Simulation summary

We ran r2SCAN+rVV10 with HSE06 band edges on the Au(111)–scheelite-type CaWO₄(001) interface and found that its Schottky barrier to the conduction band is 1.84 eV. When ZrS₂ [Fd-3m] is calculated with r²SCAN, the calculated smallest valence-to-conduction band separation at the same k-point is 0.79 eV. We ran r²SCAN on ScRhGa [P-62m] and found that its volume-normalized absorption cross section of a small nanosphere in water (400–700 nm) is 14 μm²/μm³ and its volume-normalized absorption cross section of a small nanosphere in water (700–1350 nm) is 6.3 μm²/μm³. When DyIrIn [P-62m] is calculated with r²SCAN, the optical dielectric constant (real part, 633 nm) is -1.5 and the absorptive part ε_2 of the complex permittivity for 633 nm light is 14.